{"formula": "Am3 Ga1 Ni1 S7", "sg": "P6_3", "xc": "r2SCAN", "unit cell volume [Å³]": 514.8, "number of formula units Z": 2}